DFT results

tetragonal Ti3GaC (space group P4/mbm, no. 127) was studied in DFT (r2SCAN), where its density of electronic states at εF equals 0.54 per eV per atom.

stillwellite-type PrGeBO5 (space group P3_1, no. 144) was studied in DFT (r2SCAN), where its shortest B–O bond length equals 1.45 Å, its shortest Ge–O bond length equals 1.72 Å and its shortest Pr–O bond length equals 2.40 Å.

MgIn2Te2Se2 (space group C2) was studied in r2SCAN and r2SCAN+rVV10 (remark: signs depend on the cell's orientation), where its electronic contribution to the electro-optic coefficient r12 equals 4.48 pm/V, its electronic contribution to the electro-optic coefficient r61 equals 4.73 pm/V, its electronic contribution to the electro-optic coefficient r43 equals -3.55 pm/V, its electronic contribution to the electro-optic coefficient r32 equals -3.66 pm/V, its electronic contribution to the electro-optic coefficient r41 equals 0.51 pm/V and its electronic contribution to the electro-optic coefficient r52 equals 0.46 pm/V.

Sc3S4 (space group I4/mmm) (-1.6% biaxial strain in the (100) plane) was studied in PET-MAD-S 1.6 (machine-learned potential), where its total energy per atom referenced to zero strain equals 6.966 meV atom⁻¹ and its average in-plane stress (σxx + σyy)/2 (tensile > 0) equals -3.644 GPa.